formula & space group & theory & result \\
\hline
VO$_2$Te & C2/m & HSE & maximum absolute site-projected moment within V spheres 1.78 Bohr magnetons \\
HgAgF$_4$ & I4/mcm & HSE & maximum absolute site-projected moment within Ag spheres 0.62 Bohr magnetons \\
PtNi$_3$Mg$_3$O$_8$ & R$\bar{3}$m & HSE & maximum absolute site-projected moment within Ni spheres 1.72 Bohr magnetons; maximum absolute site-projected moment within O spheres 0.12 Bohr magnetons \\
CdFe$_3$C$_4$O$_{12}$ & P1 & HSE & maximum absolute site-projected moment within Fe spheres 3.48 Bohr magnetons \\